At the r²SCAN with HSE06 band edges level, a H_i center in triclinic NdMoO4Br (space group P-1, triclinic) shows an E_ZPL (hole capture, initial charge 0) of 2.02 eV, a Franck–Condon relaxation energy on hole trapping by the 0 charge state of 1.19 eV, an average phonon energy ⟨ħω⟩ for hole trapping at a defect of charge 0 of 77 meV, a classical activation energy for non-radiative capture of a hole by the defect with charge 0 of 0.15 eV, a peak photon energy emitted if hole capture by the 0 charge state is radiative of 0.83 eV and a luminescence band width at 300 K for capture of a hole by the defect with charge 0 of 0.75 eV.